compound & symmetry & method & remark & result \\
\hline
CdMg₂SeTe₂ & C222, #21 & vdW-DF & - & conventional cell volume (12 atoms) 366.6 Å³ \\
Tl₂Si₄O₉ & C2, #5 & r2SCAN+rVV10 & - & unit cell volume 471.9 Å³; number of formula units Z 2 \\
Co₂Ga & I4/mmm, #139 & r²SCAN & - & volume of the conventional unit cell 70.38 Å³; number of formula units Z 2 \\
CaMn3(P2O7)2 & P21/c & r2SCAN+U & - & unit cell volume 522.7 Å³; number of atoms in the cell 44 \\
PuNi₃ & Pm3̄m, #221 & HSE12s & - & unit cell volume 56.53 Å³; number of formula units Z 1 \\
Li₅SiN₃ & C2/m, #12 & PBE & - & unit-cell volume 325.1 Å³; number of atoms in the cell 36; volume per atom 9.030 Å³ \\
Zn3F2Br4 & I4/mmm & PBEsol & - & unit cell volume 431.6 Å³; number of formula units Z 2 \\
BiMgSc2O6 & R3 & r²SCAN & - & cell volume (hexagonal axes) 367.8 Å³; number of formula units Z 3 \\
YPdGeSi & Cmcm, #63 & r2SCAN+rVV10 & - & unit-cell volume (Z = 4) 296.0 Å³ \\
Tl₂SnS₃ & Pnma, #62 & r²SCAN & - & cell volume 652.3 Å³; number of atoms in the cell 24 \\
barium tin oxide & Imma, #74 & rigid-ion Morse (force field) & doubtful & cell volume V 280.8 Å³; number of atoms in the cell 20 \\
wurtzite mercuric selenide & - & PBE+D3(BJ) & - & cell volume (4 atoms) 118.4 Å³; volume per atom 29.61 Å³ \\